Compound; Space group; Functional; E_coh (AFQMC) [eV/atom]; Fraction of the cohesive energy due to electron correlation [%]
alpha-CuGaO2; -; AFQMC on cohesion (with the RPA's size correction); 4.61; 45
cubic Mg3SbN; Pm-3m; AFQMC on cohesion (with the RPA's size correction); 3.27; 49